Al2Pt2Co2NbTi in C222
functional: DFT (PBEsol)
ρ_calc: 10.56 g/cm³
mean distance to the closest neighbouring atom: 2.643 Å
unit-cell edge length a: 5.572 Å
lattice constant b: 7.116 Å
length of lattice vector c: 5.574 Å
average distance d_avg from Ti to the 12 nearest atoms: 2.696 Å

Th3P4-type trizirconium tetranitride
functional: DFT (r2SCAN)
ρ_calc: 7.04 g/cm³
decomposition energy (negative if stable): 61 meV/atom
energy of cohesion: 6.92 eV/atom
measured: density 7.15 g/cm³ (cubic (c-Zr3N4))